We ran r2SCAN on CaRhAs2 (space group Cmcm) and found that its interband contribution to ε2 at 3 eV is 7.8 and its interband contribution to ε2 at 5 eV is 7.6.

We ran r2SCAN on Sc2MoAl2Ga (space group C2/m) and found that its lowest ω_opt(Γ) (< 0 if imaginary) is 132.1 cm-1.

We ran r2SCAN+U on Ba3Hf2VO9 (space group C2/m) (absolute temperature 600 K) and found that its phonon frequency below which 50% of the heat is carried is 73 cm-1 and its phonon frequency below which 90% of the heat is carried is 276 cm-1.

When P4mm BaTiO3(110) on R3m Sb2TeSe2(0001) is calculated with r2SCAN+rVV10, the interfacial work of separation is 0.32 J m⁻² and the shortest film–substrate distance is 2.95 angstrom.

When Sr2LaNpO6 (space group P21/c) is calculated with r2SCAN+U, the La NQCC (absolute value) is 34.6 MHz and the frequency of the uppermost La NQR line is 6.90 MHz.

When Ta2P3 (space group P-6m2) (lattice parameters set to Mo2P3 values) is calculated with optPBE-vdW, the calculated Eg is 0.0 eV.

When the (301) face of Ta2Au (space group P42/mnm) is calculated with r2SCAN, the electron work function is 4.0 eV.

When BaMgZn2 (space group R3m) is calculated with r2SCAN+SOC, the average volume per atom is 27 Å³ per atom.

When the (110) face of Ti4P3 (space group I-43d) (outermost layer half a layer of Ti, subsurface TiP) is calculated with r2SCAN, the outward shift δz of outer Ti atoms with respect to mid-slab is -0.32 angstrom.

When VO2(B) (space group C2/m) (element: V) is calculated with PBEsol+U+V, the average U value from linear response theory is 6.77 eV, the metal–ligand Hubbard ⟨V⟩ (LR) is 1.40 eV and the fraction of d character at the top of the valence band in PBEsol+U+V is 43 %.

We ran r2SCAN on Ba3SiO5 (space group I4/mcm) and found that its electron effective mass for density of states calculations is 3.1 m_e, its effective conduction band density of states (300 K) is 1.4e+20 cm^-3, its energy separation to the next conduction band is 0.64 eV, its hole effective mass is 1.4 m_e, its hole DOS effective mass is 6.6 m_e and its valence band effective density of states Nv at 300 K is 4.3e+20 cm^-3.

When Ba2AgZn3 (space group Fmmm) is calculated with r2SCAN, the interband contribution to ε2 at 3 eV is 2.9 and the interband contribution to ε2 at 5 eV is 3.9.

We ran r2SCAN on Mn2Ga2Ge (space group C2/m) and found that its shear modulus is 47.7 GPa, its Young modulus is 117 GPa, its Poisson's ratio ν is 0.22, its density ρ is 6.81 g/cm³, its incompressibility K is 70.3 GPa and its A^U is 1.0.

When C_N in LaCuHf2N4 (space group Cmcm) (Wyckoff position 4a at (0, 0, 0), chemical potentials set by the host's decomposition phases) is calculated with r2SCAN with HSE06 band edges (remark: further charges may be stable), the formation energy (EF = Eg/2) is 4.11 eV.

When Mg6Ag2Zn (space group P-3m1) is calculated with r2SCAN, the C11 is 107 GPa, the C12 is 41.2 GPa, the C13 is 16.7 GPa, the C33 is 126 GPa, the C44 is 19.3 GPa and the C14 is -16.7 GPa.

We ran r2SCAN on HfMn3Pd12 (space group P4/mmm) and found that its Hf 5d projected DOS at the Fermi level (states/eV per Hf atom) is 0.36, its Mn 3d projected DOS at the Fermi level (states/eV per Mn atom) is 0.19 and its Pd 4d projected DOS at the Fermi level (states/eV per Pd atom) is 0.61.

When Nb2Ir2GaSb (space group I-42d) is calculated with r2SCAN shifted to the HSE06 gap, the calculated absorption onset energy minus bandgap is 0.47 eV, the absorption threshold for vertical transitions at α = 10 μm⁻¹ is 2.07 eV, the direct contribution to the absorption coefficient at 589 nm is 13 per μm and the ideal solar conversion efficiency of a 0.5 micron thick PV cell without phonon-assisted absorption is 20.6 %.

We ran r2SCAN on Y3RhAu2In3 (space group P-62m) and found that its zz component of the Y electric-field-gradient tensor in its principal axis system is -2.07 ×10²¹ V/m², its asymmetry parameter of the electric field gradient at Y is 0.30, its zz component of the Rh electric-field-gradient tensor in its principal axis system is 6.20 ×10²¹ V/m², its asymmetry parameter of the electric field gradient at Rh is 0.00, its zz component of the In electric-field-gradient tensor in its principal axis system is 1.71 ×10²¹ V/m² and its asymmetry parameter of the electric field gradient at In is 0.24.

We ran r2SCAN+rVV10 on Tl3Ba2PaS6 (space group C2/m) and found that its bulk modulus B is 36 GPa.

We ran HISS on GaAl3P3Sb (space group Cm) (-2% [010] uniaxial strain) and found that its calculated minimum direct energy gap is 1.240 eV, its E_strain is 3.783 meV per atom and its uniaxial stress (tension positive) is -2.753 GPa.

We ran r2SCAN+rVV10 on C10H8F2O2 (space group P-1) and found that its slope of Eg versus pressure is -49.4 meV/GPa, its calculated band-gap deformation potential dE_g/d ln V is 0.72 eV, its calculated change in the smallest direct energy gap per unit volumetric strain is 0.63 eV and its incompressibility K is 14.6 GPa.

We ran r2SCAN on the (11-20) face of Ca3WO6 (space group R-3) (outermost layer half a layer of O, subsurface Ca, CaO2, 2 O, 2 W, 2 O, CaO2, Ca, 2 O and 2 Ca, from the bulk band edges) and found that its E_vac − E_VBM is 5.9 eV.

When Ba2Cu2O5 (space group Pna21) (at 600 K) is calculated with r2SCAN, the phonon frequency below which 50% of the heat is carried is 33 cm-1 and the phonon frequency below which 90% of the heat is carried is 117 cm-1.

We ran MS1 on VSe2 (space group P-3m1) (remark: not the ground state; doubtful) and found that its near-Fermi-level density of states (DOS, window half-width ≈ 0.4 eV) is 0.616 states/eV per atom.